Calculated properties

| Formula | Symmetry | Functional | Result |
|---|---|---|---|
| tetragonal AlNiBN | P4/nmm | GGA-PBE | volume of the unit cell 76.27 Å³; number of formula units Z 2; volume per atom 9.534 Å³ |
| CdZnGe2O6 | R3 | GGA-PBE | volume of the unit cell (hexagonal axes) 336.1 Å³; number of atoms in the cell 30 |
| MnP-type rhodium germanide | - | r²SCAN+rVV10 | volume of the unit cell 119.4 Å³; number of formula units Z 4 |
| CsPbSnCl5 | Fmmm | GGA-PBE | volume of the unit cell 2085 Å³; number of atoms in the cell 64; volume per atom 32.57 Å³ |
| rock-salt ScS | Fm-3m | PET-OMAD-S (machine-learned potential) | volume of the unit cell (Z = 4) 136.2 Å³ |
| orthorhombic iron chromium oxide FeCrO3 | Pnma | r²SCAN+U | volume of the unit cell (20 atoms) 215.6 Å³; volume per atom 10.78 Å³ |
| monoclinic Bi2Sb4Te9 | Cm | MACE-MPA-0+D3(BJ) (machine-learned potential) | volume of the unit cell (Z = 2) 971.1 Å³; volume per atom 32.37 Å³ |
| rhombohedral potassium hafnium telluride KHfTe2 | R3m | HSE | volume of the unit cell (hexagonal axes, Z = 3) 371.7 Å³ |